Task: estimate the PBEsol result for KFe2IO6 (space group R3).
Answer: net magnetic moment per formula unit 0.00 μB

Task: estimate the r²SCAN+D3 result for Rb2Te2 (space group P-62m, #189).
Answer: magnetic moment 0.00 μB/formula unit